Computed values

compound; symmetry; theory; result
Sn3CuPd4Ba2; P-4m2; r2SCAN; "electric field gradient (EFG) Vzz at barium nuclei 2.14 ×10²¹ V/m²; ηQ(Ba) 0.95; absolute value of eQV_zz/h at the barium nucleus 12.2 MHz; frequency of the uppermost Ba NQR line 6.97 MHz; electric field gradient (EFG) Vzz at copper nuclei 2.10 ×10²¹ V/m²; ηQ(Cu) 0.00"
Fe11Ba2Ge2O22; P-3m1; r2SCAN+U; "electric field gradient (EFG) Vzz at barium nuclei 3.08 ×10²¹ V/m²; ηQ(Ba) 0.00; absolute value of eQV_zz/h at the barium nucleus 17.6 MHz; frequency of the uppermost Ba NQR line 8.79 MHz; electric field gradient (EFG) Vzz at germanium nuclei 9.28 ×10²¹ V/m²; ηQ(Ge) 0.00"
NiZr2GeSi; C2/m; r2SCAN; "electric field gradient (EFG) Vzz at nickel nuclei 2.20 ×10²¹ V/m²; ηQ(Ni) 0.46; absolute value of eQV_zz/h at the nickel nucleus 8.61 MHz; frequency of the uppermost Ni NQR line 4.45 MHz; electric field gradient (EFG) Vzz at germanium nuclei 8.37 ×10²¹ V/m²; ηQ(Ge) 0.29"
MoNbCrO6; C2/c; r2SCAN+U; "electric field gradient (EFG) Vzz at chromium nuclei -0.36 ×10²¹ V/m²; ηQ(Cr) 0.77; absolute value of eQV_zz/h at the chromium nucleus 1.30 MHz; frequency of the uppermost Cr NQR line 0.711 MHz; electric field gradient (EFG) Vzz at niobium nuclei 4.00 ×10²¹ V/m²; ηQ(Nb) 0.29"
AgMoHf2; P4/mmm; r2SCAN; "electric field gradient (EFG) Vzz at hafnium nuclei 8.07 ×10²¹ V/m²; ηQ(Hf) 0.00; absolute value of eQV_zz/h at the hafnium nucleus 657 MHz; frequency of the uppermost Hf NQR line 141 MHz; electric field gradient (EFG) Vzz at molybdenum nuclei 11.5 ×10²¹ V/m²; ηQ(Mo) 0.00"
Pt3RhNi6; P2_1/m; r2SCAN; electric field gradient (EFG) Vzz at rhodium nuclei -1.16 ×10²¹ V/m²
Ga4PdBa4; P4_2/nmc; r2SCAN; "electric field gradient (EFG) Vzz at barium nuclei 5.07 ×10²¹ V/m²; ηQ(Ba) 0.73; absolute value of eQV_zz/h at the barium nucleus 28.9 MHz; frequency of the uppermost Ba NQR line 15.7 MHz; electric field gradient (EFG) Vzz at gallium nuclei -2.90 ×10²¹ V/m²; ηQ(Ga) 0.28"
V2Ru3Si; Cmmm; r2SCAN; "electric field gradient (EFG) Vzz at silicon nuclei -0.68 ×10²¹ V/m²; ηQ(Si) 0.07"